Calculated properties

[CCSD(T) embedded in RPA+] anatase TiO2, nitrogen–vacancy pair moving on the oxygen sublattice, 1+ charge state (remark: The lowest form's or the saddle's largest moves, in the smaller cell and then in HSE06, add up to over 0.8 Å, so HSE06's value is less sure; this method missed its lab check): migration barrier (along [0 1 0]) = 1.64 eV